{"compound": "SrSnBi2", "space_group": "P4/mmm", "method": "r²SCAN+rVV10", "Sr-site Vzz [×10²¹ V/m²]": -1.35, "η of the EFG at Sr": 0.00, "magnitude of e²qQ/h at the Sr site [MHz]": 9.92, "highest-frequency Sr NQR line [MHz]": 1.65, "Sn-site Vzz [×10²¹ V/m²]": 11.1, "η of the EFG at Sn": 0.00}
{"compound": "Ba2CaB6O12", "space_group": "R-3", "method": "r²SCAN shifted to the HSE06 gap", "refractive index at 589 nm (E ⊥ c)": 1.69, "real part of the refractive index for E ∥ c at 589 nm": 1.60}
{"compound": "YCu3Sc2S6", "space_group": "R3", "method": "HISS", "calculated HISS band gap [eV]": 2.51, "calculated HISS minimum direct gap minus fundamental gap [eV]": 0.51}
{"compound": "Mg5PdIn2Ga2", "space_group": "P4/mbm", "method": "r²SCAN", "nearest-neighbour Mg–Pd distance [Å]": 2.72, "nearest-neighbour Mg–Ga distance [Å]": 2.75, "nearest-neighbour In–Ga distance [Å]": 2.85}
{"compound": "InSnIBr2", "space_group": "C2/m", "method": "r²SCAN+SOC", "formation energy [eV per atom]": -0.80}
{"compound": "ordered Ge0.5Si0.5O2", "space_group": "I4_1md", "system": "(001) in-plane biaxial strain of +3%", "method": "r²SCAN", "strain component in the direction normal to (001) [%]": -1.485}
{"compound": "Sr2ZnGe2O7 melilite", "system": "n-type carriers", "method": "r²SCAN with spin–orbit coupling", "maximum S²σ/τ at room temperature [×10¹⁰ W/(m K² s)]": 2.6, "maximum S²σ/τ at 600 K [×10¹⁰ W/(m K² s)]": 7.2, "maximum S²σ/τ at 900 K [×10¹⁰ W/(m K² s)]": 13}
{"compound": "Sr3In2Al2", "space_group": "Immm", "method": "r²SCAN", "In-site Vzz [×10²¹ V/m²]": 11.1, "η of the EFG at In": 0.39, "magnitude of e²qQ/h at the In site [MHz]": 208, "highest-frequency In NQR line [MHz]": 34.2, "Al-site Vzz [×10²¹ V/m²]": 1.65, "η of the EFG at Al": 0.24}